Simulation summary

OsTaZr [#74] by DFT (r2SCAN) -> heat of formation -0.5 eV atom⁻¹
Fe$_3$Ga$_2$La [#191] by DFT (r2SCAN) -> heat of formation -0.2 eV atom⁻¹
ordered Mg$_{0.25}$Cd$_{0.5}$Hg$_{0.25}$S$_{0.25}$Te$_{0.75}$ [#6] by r2SCAN+rVV10 (remark: doubtful: it includes the strain energy of another functional's geometry) -> heat of formation -0.6 eV atom⁻¹
MgCu2-type Zn$_2$Zr by hybrid DFT (HSE06) -> heat of formation -0.3 eV atom⁻¹ [observed: formation enthalpy -148 kJ/mol, or -0.512 eV/atom (298 K)]
Pt6Si5 [P21/m] by DFT (r2SCAN) -> heat of formation -0.7 eV atom⁻¹
BBiHf$_2$ [#166] by DFT (r2SCAN) -> heat of formation -0.5 eV atom⁻¹
B$_4$BaHN$_5$ [#62] by DFT (r2SCAN) -> heat of formation -1.2 eV atom⁻¹
CoCO3 [R-3c] by DFT-PBEsol -> heat of formation -1.1 eV atom⁻¹ [observed: formation enthalpy -172.7 kcal/mol (298 K)]
Nb$_2$TiZn [#99] by DFT (r2SCAN) -> heat of formation -0.1 eV atom⁻¹
Ba$_2$BiIn$_3$Pd$_4$ [#115] by DFT (r2SCAN) -> heat of formation -0.7 eV atom⁻¹
AlAuMg$_2$Te$_4$ [#121] by hybrid DFT (HSE06) -> heat of formation -0.7 eV atom⁻¹
Cu$_8$O$_{16}$SnSr$_7$ [#8] by r2SCAN+U -> heat of formation -1.9 eV atom⁻¹
orthorhombic NdNiGa₄ [#63] by DFT (r2SCAN) -> heat of formation -0.6 eV atom⁻¹
Fe$_{19}$GaN$_5$ [#83] by DFT (r2SCAN) -> heat of formation -0.1 eV atom⁻¹
Ga$_2$Mg$_3$Rh [#71] by DFT-PBEsol -> heat of formation -0.3 eV atom⁻¹
LaO$_4$W [#65] by DFT-PBEsol -> heat of formation -2.5 eV atom⁻¹
La3NiAu3 [Imm2] by DFT (r2SCAN) -> heat of formation -0.8 eV atom⁻¹
Ce$_2$InRb$_3$Se$_6$ [#12] by r2SCAN+rVV10 -> heat of formation -1.7 eV atom⁻¹
Bi$_2$I$_4$O$_{13}$ [#19] by DFT-PBE -> heat of formation -0.6 eV atom⁻¹
Ba$_6$BiI$_3$Te$_2$ [#12] by r2SCAN+rVV10 -> heat of formation -1.8 eV atom⁻¹
niobium disulphide [#166] by r2SCAN+rVV10 -> heat of formation -1.2 eV atom⁻¹ [observed: NbS2 (phase not stated): formation enthalpy -356 kJ/mol, or -1.23 eV/atom (298.15 K)]
L12 Pt$_3$Ti [#221] by PET-OMAD-S (machine-learned potential) -> heat of formation -0.9 eV atom⁻¹
iron thioindate [#121] by hybrid DFT (HSE06) (remark: doubtful: it includes the strain energy of another functional's geometry) -> heat of formation -0.7 eV atom⁻¹
CuGeTa [#129] by SevenNet-l3i5 (machine-learned potential) -> heat of formation -0.2 eV atom⁻¹
Ca$_3$N$_3$Th [#221] by r2SCAN+rVV10 -> heat of formation -1.3 eV atom⁻¹
ZnTe$_{0.622}$S$_{0.378}$ [#216], random-alloy phase by r2SCAN+rVV10 -> heat of formation -0.7 eV atom⁻¹
Co$_6$Fe$_6$Y [#71] by DFT (r2SCAN) -> heat of formation -0.1 eV atom⁻¹
RhPt3 [Pmmm] by DFT (r2SCAN) -> heat of formation 0.0 eV atom⁻¹
BBeNiY [#19] by DFT (r2SCAN) -> heat of formation -0.3 eV atom⁻¹
Cu$_2$MnSe$_8$Ti$_3$ [#166] by DFT (r2SCAN) -> heat of formation -1.0 eV atom⁻¹
Al$_3$BaRh$_2$ [#63] by DFT (r2SCAN) -> heat of formation -0.8 eV atom⁻¹
Mn$_3$NaSe$_6$ [#164] by r2SCAN+rVV10 -> heat of formation -0.8 eV atom⁻¹